Simulation summary

NTiZr<sub>2</sub> in Immm was studied in HSE06, where its computed energy gap equals 0.00 eV. C<sub>2</sub>La<sub>9</sub>Sn<sub>3</sub> in P-3m1 was studied in r2SCAN, where its number of electrons per f.u. not assigned to any atom equals 0.02. As<sub>2</sub>CaCd<sub>2</sub>(0001) surface in P-3m1 was studied in r2SCAN+rVV10, where its E<sub>surf</sub> equals 0.67 J/m^2. Mn2Hg3Se2Te3 in C2/m was studied in PET-OMat-S (machine-learned potential), where its volume equals 26.5 Å³ per atom. Within r2SCAN, Cu<sub>2</sub>ZnZr(111) surface in Fm-3m (top layer half a plane of Zn, then Cu) is found to have an E<sub>surf</sub> of 1.88 J/m^2. Within r2SCAN, cubic perovskite potassium tantalum oxide(211) surface is found to have a surface ionization energy of 6.67 eV. Within r2SCAN, AuIn<sub>3</sub>Zr<sub>4</sub> in P4/mmm is found to have a volume of 21.3 Å³ per atom. Ca<sub>3</sub>GeS<sub>4</sub> in Pmm2 was studied in r2SCAN, where its E above hull equals 61 meV/atom, its energy of cohesion equals 4.62 eV/atom and its volumetric mass density equals 2.94 g/cm³. C<sub>9</sub>H<sub>6</sub>N<sub>6</sub> in P-1 was studied in r2SCAN+rVV10, where its elastic constant C<sub>24</sub> equals 1.1 GPa, its elastic constant C<sub>25</sub> equals 1.7 GPa, its elastic constant C<sub>26</sub> equals 6.7 GPa, its elastic constant C<sub>34</sub> equals -1.6 GPa, its elastic constant C<sub>35</sub> equals -3.2 GPa and its elastic constant C<sub>36</sub> equals 2.0 GPa. Within r2SCAN+rVV10 with HSE06 band edges, F-43m ZnSe(110) on R-3c InF3(01-12) is found to have a VBO (ZnSe − InF<sub>3</sub>) of 4.64 eV and a CBO (ZnSe − InF<sub>3</sub>) of 0.54 eV. Within WC, HfMgN<sub>4</sub>TiZn in P2/m is found to have a computed lowest direct bandgap of 0.872 eV. LiCa5Zn5Sn in Imm2 was studied in PET-MAD-S 1.6 (machine-learned potential), where its volume equals 23.4 Å³ per atom. SnSi2O6 in C2/c was studied in r2SCAN, where its m<sub>h</sub> at 3° to [001] equals 1.9 m0, its m*<sub>h</sub>,b equals 17 m0 and its hole effective mass m<sub>h</sub>* at 3° from the (100) normal equals 32 m0. NPtSr<sub>2</sub>Zn in P2<sub>1</sub>/m was studied in r2SCAN, where its N NQCC (absolute value) equals 1.17 MHz and its position of the highest-frequency peak in the nitrogen NQR spectrum equals 1.01 MHz. Within r2SCAN, Na<sub>6</sub>O<sub>9</sub>S<sub>2</sub> in Fm-3m is found to have a ratio of bulk to shear moduli (K/G) of 2.03, a longitudinal sound velocity of 5.60 km s⁻¹, a transverse elastic wave velocity v<sub>t</sub> of 3.05 km s⁻¹, an average sound velocity of 3.40 km s⁻¹, a Θ<sub>D</sub> of 430 K and a minimum lattice contribution to the thermal conductivity of 1.2 W/m·K. Within HSE06 + SOC, RhSbS in P213 is found to have an intrinsic thermopower at 900 K of 469 μV/K.